Calculated properties

Compound & Symmetry & System & Functional & Remark & Result \\
\hline
L21 InAu$_{2}$Pr & - & - & DFT (r2SCAN) & - & N_5d(E$_{F}$) of Pr in states/(eV·Pr atom) 0.61; N_5d(E$_{F}$) of Au in states/(eV·Au atom) 0.077; N_5s(E$_{F}$) of In in states/(eV·In atom) 0.025; N_5p(E$_{F}$) of In in states/(eV·In atom) 0.51 \\
orthorhombic HfSr$_{2}$S$_{4}$ & #55 & temp. 300 K & r2SCAN+rVV10 & - & 100 × F$_{cubic}$/F$_{harmonic}$ at classical thermal displacements 18; percentage of the inverse lifetime of heat-carrying phonons due to four-phonon collisions 12; percentage contribution of tunneling to thermal conductivity 8 \\
Y2IrAl & P21/m & - & DFT (r2SCAN) & - & C44 43.8 GPa; C55 20.9 GPa; C66 36.8 GPa; C15 -0.4 GPa; C25 2.6 GPa; C35 1.6 GPa \\
monoclinic BiSO$_{3}$F & #11 & - & N12 & doubtful & average electron effective mass 0.75 mₑ \\